Calculated properties

compound	symmetry	case	theory	result
MnRu2As	#225	-	r²SCAN	arsenic 4p occupation number per atom 3.4; As 4p-band center vs. EF (occupied states) -5.92 eV
film of TiSb2(112) on CaZn2P2(0001)	-	-	r²SCAN+rVV10	minimum atom–atom distance between film and substrate 2.62 Å; interface dipole 0.30 eV
MgIn3Ga2	#12	-	r²SCAN	hyperbolic bandwidth 0.00 eV; average interband ε₂ between 800 and 2500 nm 95
Al5PBi2Sb2	#44	-	HSE06	theoretical lowest direct band-gap energy E_dir 1.090 eV
Rb4InAsCl12	P4/mmm	-	HSE06	theoretical Eg^SOC 1.58 eV
Zr2Nb6Mn9Be2	#187	(10-11) surface plane	r²SCAN	surface formation energy 2.2 J m-2
LiAlS3O6Cl4	#62	-	r²SCAN+rVV10	minimum sulfur–oxygen bond distance d_min 1.44 Å; minimum lithium–oxygen bond distance d_min 2.02 Å; minimum aluminum–chlorine bond distance d_min 2.14 Å
In5GaSe6	#156	-	vdW-DF-cx	theoretical largest gap near EF 0.363 eV; theoretical E_gap (HOMO-LUMO) 0.363 eV
TiVGeC	#186	-	r²SCAN + SOC	spin contribution to the magnetization 0.13 T
TiTaSbO6	#163	-	r²SCAN	E above hull 107 meV per atom; atomization energy per atom 6.20 eV atom⁻¹; mass density 6.61 g cm⁻³; spin-orbit-corrected formation energy per atom -2.610 eV atom⁻¹
ScRuH3	#36	-	HSE06	theoretical Eg^dir 1.71 eV; theoretical Eg^SOC 1.53 eV
LuInGa2N4	P3m1	on the lattice of ScInGa2N4	r²SCAN+SOC	theoretical bandgap 1.4 eV